[the Boltzmann equation for a metal (on r2SCAN's electron-phonon coupling, with PBEsol's spin-orbit correction)] rhombohedral As1 Cu1 Ge1 Te1 in No. 160: conduction-electron mean free path at room temperature calculated with r2SCAN plus any correction for spin-orbit interaction = 8.4 nm, ρph(300 K) = 55.04 uOhm cm, r2SCAN square-wire resistivity ρ (w = 8 nm, T = 300 K, any SOC correction included) = 94.0 uOhm cm, Drude relaxation time at room temperature (r2SCAN, with any spin-orbit correction) = 15.4 fs, resistivity anisotropy ρ_max/ρ_min (r2SCAN, with any spin-orbit correction) = 1.49, lowest principal value of ρe-ph at room temperature from r2SCAN with any correction for spin-orbit interaction = 48.97 uOhm cm
[HSE] layered hexagonal MgMoN2, substitutional Co on the Mg site: acceptor level (0/-) above Ev = 1.04 eV, acceptor level (0/-) below Ec = 0.20 eV
[HSE06+D3(BJ)] rhombohedral S2 Sb2 Te1 in No. 160 (remark: doubtful: it includes the strain energy of another functional's geometry): E_f = -0.2 eV atom⁻¹
[r²SCAN] tetragonal tristrontium silicate in No. 130: a-axis CTE at room temperature = 13.1 10⁻⁶/K, thermal expansion coefficient along the b axis at room temperature = 13.1 10⁻⁶/K, linear thermal expansion coefficient along the c axis at room temperature = 3.2 10⁻⁶/K
[r²SCAN] monoclinic strontium ruthenium tantalum oxide (Sr2RuTaO6) in No. 12: calculated full band gap of the gapped spin channel = 1.92 eV
[HSE06+BSE] tetragonal yttrium chromium aluminum oxide (Y2CrAlO6) in No. 123 (remark: not the ground state): electron–hole binding energy of the lowest direct excitonic state = 2.288 eV
[r2SCAN+D3(BJ)-ATM] Mg2Zn2OTe3 in Cm: directionally averaged hole effective mass (harmonic mean) = 0.291 m_0
[r²SCAN] rhombohedral gallium ruthenium fluoride (GaRuF6) in No. 148, (01-12) surface, outermost layer F, subsurface 2 F, from the bulk band edges: surface IP = 7.4 eV
[r²SCAN] Cd5Al6O14 in Cmc21: E_f = -2.4 eV atom⁻¹
[r2SCAN+rVV10] amorphous 29.9Al2O3–29.9PbO–20.8GeO2–19.5ZrO2 (mol%) (remark: a learned potential made the glass): volumetric mass density = 5.086 g cm⁻³, E = 74.536 GPa, average coordination number of the cations = 4.838, mean bond length ⟨d⟩ = 2.052 angstrom, energy of formation ΔEf = -2.663 eV atom⁻¹
[r²SCAN] trigonal intermetallic Ag4CuIn in No. 156, neutral In vacancy defect, 24-atom cell: average outward movement of the atoms coordinating the defect site = -0.084 angstrom, maximum host-atom displacement = 0.706 angstrom
[GGA-PBEsol] tetragonal intermetallic WRu3Ga2 in No. 123: calculated band gap = 0.0 eV
[r²SCAN] monoclinic intermetallic Mg8Pd2Bi in No. 12: Vzz(Pd) = -2.40 ×10²¹ V/m², asymmetry parameter of the electric field gradient at Pd = 0.07, Pd quadrupolar coupling magnitude = 38.3 MHz, highest nuclear quadrupole resonance frequency of palladium = 11.5 MHz, Vzz(Bi) = -18.1 ×10²¹ V/m², asymmetry parameter of the electric field gradient at Bi = 0.64
[HSE] Nb3Mo3NiAl in Pmm2: average DOS within approximately ±0.2 eV of the Fermi level = 0.849 states/eV per atom
[r²SCAN] trigonal samarium oxysulfide in No. 164, at 300 K: 3rd-order/2nd-order force ratio in percent for thermal displacements with classical statistics = 15, percent of heat-carrying phonon scattering due to four-phonon processes = 4, tunnelling contribution as a percentage of thermal conductivity = 1
[r2SCAN+rVV10 with HSE06 band edges] hexagonal strontium arsenide (SrAs) in No. 189, substitutional Sn on the As site, site 4h at 1/3 2/3 0.21, in the growth that favours it most: ΔEf(q = +2) with the Fermi energy at the VBM = 1.85 eV, ΔEf(q = +1) with the Fermi energy at the VBM = 1.38 eV, ΔEf(q = -1) with the Fermi energy at the VBM = 2.33 eV
[r2SCAN+rVV10 with HSE06 band edges] SnGeS3 in P21/c, In on Sn's site: unpaired-electron count n_unp at a net charge of +1 = 0.00, unpaired-electron count n_unp at a net charge of 0 = 1, unpaired-electron count n_unp at a net charge of -1 = 0.00
[r²SCAN] hexagonal intermetallic Fe3GaSn2 in No. 191: compression modulus = 107 GPa
[r2SCAN+rVV10] triclinic Ga2 Mn1 Se3 Te1 in No. 1: mean Mn spin magnetic moment including the spin polarization it induces = 5 μ_B
[r2SCAN + SOC] Y2CoSe in Cmcm: orbital magnetic moment of cobalt with spins along [1 0 0] = 0.060 μ_B, local orbital moment on Co for spin quantisation along the c axis = 0.058 μ_B
[r²SCAN] trigonal At1 Co1 O6 Sr1 in No. 149: lattice parameter a = 5.151 angstrom, length of lattice vector c = 5.454 angstrom
[r2SCAN+rVV10] amorphous 72.3ZnO–21.3WO3–6.4In2O3 (mol%) (remark: a learned potential made the glass; this method failed its lab check; its conductivities tend to be low): Allen–Feldman thermal conductivity κAF at T = 600 K = 0.693 W/m·K
[PET-OMat-S (machine-learned potential)] hexagonal intermetallic Hf4Al3 in No. 191, +1.5% biaxial strain in the (0001) plane: volume = 20 A^3/atom
[r²SCAN] monoclinic chromium nickel boride (CrNiB) in No. 12 (remark: The state that began with all its spins parallel has lost its moments, and lies 127 meV per spin above this order in r2SCAN, which is far less than parallel spins do in the model. So its spins don't follow the model, and none of these values can be relied on): Neel temperature = 703 K, mean-field ordering temperature = 1020 K, θCW = -1310 K, energy span of the magnon dispersion = 325 meV, fastest spin-wave speed = 94 km s⁻¹